Compound & Symmetry & Functional & Result \\
\hline
Ag1 Cu1 Sc2 & Fm$\bar{3}$m, no. 225 & r²SCAN & plasma frequency 5.25 eV; rms Fermi velocity 5.49 ×10⁵ m/s; resistivity times mean free path 10.1 ×10⁻¹⁶ Ω m² \\
In2 Mg3 Sn3 & C2, no. 5 & r²SCAN & plasma frequency 5.72 eV; rms Fermi velocity 8.74 ×10⁵ m/s; resistivity times mean free path 14.1 ×10⁻¹⁶ Ω m²; lowest plasma frequency 4.73 eV; highest plasma frequency 6.38 eV; resistivity times mean free path along best axis 11.9 ×10⁻¹⁶ Ω m² \\
Bi1 Cu1 Hf1 & Pmma, no. 51 & r2SCAN+rVV10 & plasma frequency 3.76 eV; rms Fermi velocity 4.92 ×10⁵ m/s; resistivity times mean free path 20.6 ×10⁻¹⁶ Ω m²; lowest plasma frequency 1.05 eV; highest plasma frequency 5.95 eV; resistivity times mean free path along best axis 9.02 ×10⁻¹⁶ Ω m² \\
Ca3CuGa2 & Pnma & r²SCAN & plasma frequency 2.46 eV; rms Fermi velocity 3.05 ×10⁵ m/s; resistivity times mean free path 27.1 ×10⁻¹⁶ Ω m²; lowest plasma frequency 1.89 eV; highest plasma frequency 3.31 eV; resistivity times mean free path along best axis 16.3 ×10⁻¹⁶ Ω m² \\
ZnNiRhO4 & Imma & r2SCAN+U & plasma frequency 1.37 eV; rms Fermi velocity 1.41 ×10⁵ m/s; resistivity times mean free path 40.0 ×10⁻¹⁶ Ω m²; lowest plasma frequency 1.29 eV; highest plasma frequency 1.50 eV; resistivity times mean free path along best axis 37.2 ×10⁻¹⁶ Ω m² \\
Co4 Ga1 Sc4 & C2/m, no. 12 & r²SCAN & plasma frequency 1.69 eV; rms Fermi velocity 1.59 ×10⁵ m/s; resistivity times mean free path 30.2 ×10⁻¹⁶ Ω m²; lowest plasma frequency 1.43 eV; highest plasma frequency 1.92 eV; resistivity times mean free path along best axis 24.9 ×10⁻¹⁶ Ω m² \\
Pd2PtZn8 & C2/m & r²SCAN & plasma frequency 6.78 eV; rms Fermi velocity 9.74 ×10⁵ m/s; resistivity times mean free path 10.9 ×10⁻¹⁶ Ω m²; lowest plasma frequency 6.00 eV; highest plasma frequency 7.82 eV; resistivity times mean free path along best axis 8.49 ×10⁻¹⁶ Ω m² \\
La1 Sc3 & P$\bar{6}$m2, no. 187 & r²SCAN & plasma frequency 2.55 eV; rms Fermi velocity 2.51 ×10⁵ m/s; resistivity times mean free path 21.4 ×10⁻¹⁶ Ω m²; lowest plasma frequency 1.29 eV; highest plasma frequency 2.99 eV; resistivity times mean free path along best axis 16.0 ×10⁻¹⁶ Ω m² \\
Se3 Ta2 & P2$_{1}$/m, no. 11 & r²SCAN & plasma frequency 2.01 eV; rms Fermi velocity 2.89 ×10⁵ m/s; resistivity times mean free path 39.1 ×10⁻¹⁶ Ω m²; lowest plasma frequency 1.39 eV; highest plasma frequency 2.74 eV; resistivity times mean free path along best axis 22.8 ×10⁻¹⁶ Ω m² \\
B1 S2 Zr3 & C2/m, no. 12 & r²SCAN & plasma frequency 2.59 eV; rms Fermi velocity 4.26 ×10⁵ m/s; resistivity times mean free path 33.2 ×10⁻¹⁶ Ω m²; lowest plasma frequency 1.82 eV; highest plasma frequency 2.99 eV; resistivity times mean free path along best axis 26.0 ×10⁻¹⁶ Ω m² \\
Zr8ON2 & C2/m & r²SCAN & plasma frequency 2.47 eV; rms Fermi velocity 2.61 ×10⁵ m/s; resistivity times mean free path 23.3 ×10⁻¹⁶ Ω m²; lowest plasma frequency 2.31 eV; highest plasma frequency 2.64 eV; resistivity times mean free path along best axis 21.1 ×10⁻¹⁶ Ω m² \\
C3 Ti4 & R$\bar{3}$m, no. 166 & r²SCAN & plasma frequency 2.86 eV; rms Fermi velocity 3.14 ×10⁵ m/s; resistivity times mean free path 20.0 ×10⁻¹⁶ Ω m²; lowest plasma frequency 2.35 eV; highest plasma frequency 3.09 eV; resistivity times mean free path along best axis 17.4 ×10⁻¹⁶ Ω m² \\